With r2SCAN+rVV10, we obtain for TiSnS3 (P21/m) an average net Bader charge per Ti atom of 1.82 e, an average net Bader charge per Sn atom of 1.17 e and an average net Bader charge per S atom of -1.00 e. Calculations on Ti₃NbIr₂ (Cmmm) with DFT (r2SCAN) yield an average net Bader charge per Ti atom of 1.32 e, an average net Bader charge per Nb atom of -0.27 e and an average net Bader charge per Ir atom of -1.85 e. Calculations on MnSbSe3 (Pnma) with r2SCAN+rVV10 yield an average net Bader charge per Mn atom of 1.18 e, an average net Bader charge per Sb atom of 1.00 e and an average net Bader charge per Se atom of -0.73 e. With DFT (r2SCAN), we obtain for InTi5Se8 (C2/m) an average net Bader charge per In atom of 0.71 e, an average net Bader charge per Ti atom of 1.58 e and an average net Bader charge per Se atom of -1.08 e. Calculations on Si₂Se₃S (Cm) with r2SCAN+rVV10 yield an average net Bader charge per Si atom of 2.37 e, an average net Bader charge per Se atom of -1.13 e and an average net Bader charge per S atom of -1.35 e. Calculations on WRh₂Pt₄ (C2/m) with DFT (r2SCAN) yield an average net Bader charge per W atom of 1.33 e, an average net Bader charge per Rh atom of -0.08 e and an average net Bader charge per Pt atom of -0.29 e. Calculations on FeCo₂Rh₉ (P4/mmm) with DFT (r2SCAN) yield an average net Bader charge per Fe atom of 0.79 e, an average net Bader charge per Co atom of 0.52 e and an average net Bader charge per Rh atom of -0.20 e. Calculations on Bi₃SeCl₇ (P3m1) with r2SCAN+rVV10 yield an average net Bader charge per Bi atom of 1.60 e, an average net Bader charge per Se atom of -0.64 e and an average net Bader charge per Cl atom of -0.59 e. Calculations on Cu₃Ag (P4/nmm) with DFT (r2SCAN) yield an average net Bader charge per Cu atom of 0.03 e and an average net Bader charge per Ag atom of -0.09 e. Calculations on CoSi64 (R-3m) with DFT (r2SCAN) yield an average net Bader charge per Co atom of -0.10 e and an average net Bader charge per Si atom of 0.00 e. Calculations on Sc₃CoSi₃ (C2/m) with DFT (r2SCAN) yield an average net Bader charge per Sc atom of 1.50 e, an average net Bader charge per Co atom of -0.82 e and an average net Bader charge per Si atom of -1.23 e. Calculations on UPdGe (Pnma) with DFT (r2SCAN) yield an average net Bader charge per U atom of 1.53 e, an average net Bader charge per Pd atom of -0.89 e and an average net Bader charge per Ge atom of -0.64 e. With DFT (r2SCAN), we obtain for Sc₂Mo₄Si₅ (Ibam) an average net Bader charge per Sc atom of 1.52 e, an average net Bader charge per Mo atom of 0.13 e and an average net Bader charge per Si atom of -0.72 e. With r2SCAN+rVV10, we obtain for BaSb2 (P21/m) an average net Bader charge per Ba atom of 1.26 e and an average net Bader charge per Sb atom of -0.63 e. With DFT (r2SCAN), we obtain for KSH (P2₁/m) an average net Bader charge per K atom of 0.83 e, an average net Bader charge per H atom of -0.12 e and an average net Bader charge per S atom of -0.71 e. With DFT (r2SCAN), we obtain for Zr₄InGaN₂ (P6̄m2) an average net Bader charge per Zr atom of 1.52 e, an average net Bader charge per In atom of -0.96 e, an average net Bader charge per Ga atom of -1.16 e and an average net Bader charge per N atom of -1.97 e. With r2SCAN+rVV10, we obtain for C₈H₇BF₃K (Pca2₁) an average net Bader charge per K atom of 0.92 e, an average net Bader charge per B atom of 2.38 e, an average net Bader charge per C atom of -0.13 e, an average net Bader charge per H atom of 0.05 e and an average net Bader charge per F atom of -0.86 e. With DFT (r2SCAN), we obtain for Mg₂Pd₃Pt (Cmmm) an average net Bader charge per Mg atom of 1.60 e, an average net Bader charge per Pd atom of -0.78 e and an average net Bader charge per Pt atom of -0.86 e. With r2SCAN+rVV10, we obtain for RbTl2TaCl8 (P2/m) an average net Bader charge per Rb atom of 0.88 e, an average net Bader charge per Tl atom of 0.75 e, an average net Bader charge per Ta atom of 2.59 e and an average net Bader charge per Cl atom of -0.62 e. With r2SCAN+U, we obtain for K₂Cu₃Ge₅O₁₄ (P1̄) an average net Bader charge per K atom of 0.89 e, an average net Bader charge per Cu atom of 1.24 e, an average net Bader charge per Ge atom of 2.48 e and an average net Bader charge per O atom of -1.28 e. With DFT (r2SCAN), we obtain for Y₂Sc₅Ni₃ (Cmc2₁) an average net Bader charge per Y atom of 1.31 e, an average net Bader charge per Sc atom of 1.03 e and an average net Bader charge per Ni atom of -2.59 e. Calculations on RbLi₂Ga₂(BO₃)₃ (P2/c) with DFT (r2SCAN) yield an average net Bader charge per Rb atom of 0.89 e, an average net Bader charge per Li atom of 0.90 e, an average net Bader charge per Ga atom of 1.98 e, an average net Bader charge per B atom of 2.42 e and an average net Bader charge per O atom of -1.54 e. With DFT (r2SCAN), we obtain for HfPd₂Zn (P4/mmm) an average net Bader charge per Hf atom of 1.76 e, an average net Bader charge per Pd atom of -1.01 e and an average net Bader charge per Zn atom of 0.27 e. With DFT (r2SCAN), we obtain for CaNiAs (I4₁md) an average net Bader charge per Ca atom of 1.41 e, an average net Bader charge per Ni atom of -0.35 e and an average net Bader charge per As atom of -1.06 e. Calculations on Ti₆Mo₂Zn (C2/m) with DFT (r2SCAN) yield an average net Bader charge per Ti atom of 0.74 e, an average net Bader charge per Mo atom of -1.54 e and an average net Bader charge per Zn atom of -1.37 e. Calculations on Y7IrBr12 (R-3) with r2SCAN+rVV10 yield an average net Bader charge per Y atom of 1.81 e, an average net Bader charge per Ir atom of -3.49 e and an average net Bader charge per Br atom of -0.77 e. With DFT (r2SCAN), we obtain for Hf₂Rh₃Pd₃ (Pmmm) an average net Bader charge per Hf atom of 1.80 e, an average net Bader charge per Rh atom of -0.62 e and an average net Bader charge per Pd atom of -0.58 e. With DFT (r2SCAN), we obtain for Ti₄GaC₂Bi (P6̄m2) an average net Bader charge per Ti atom of 1.50 e, an average net Bader charge per Ga atom of -0.95 e, an average net Bader charge per C atom of -2.12 e and an average net Bader charge per Bi atom of -0.79 e. Calculations on Y₂AgAu₃ (P4mm) with DFT (r2SCAN) yield an average net Bader charge per Y atom of 1.78 e, an average net Bader charge per Ag atom of -0.50 e and an average net Bader charge per Au atom of -1.02 e. Calculations on C₁₈N₂S₂Br₂F₁₀ (P2₁/c) with r2SCAN+rVV10 yield an average net Bader charge per C atom of 0.46 e, an average net Bader charge per N atom of -1.21 e, an average net Bader charge per S atom of 0.40 e, an average net Bader charge per Br atom of 0.04 e and an average net Bader charge per F atom of -0.67 e. Calculations on VFe₂Ru (F4̄3m) with DFT (r2SCAN) yield an average net Bader charge per V atom of 1.04 e, an average net Bader charge per Fe atom of 0.01 e and an average net Bader charge per Ru atom of -1.06 e. Calculations on Ag₂CrO₂ (P3̄m1) with r2SCAN+U yield an average net Bader charge per Ag atom of 0.25 e, an average net Bader charge per Cr atom of 1.88 e and an average net Bader charge per O atom of -1.19 e.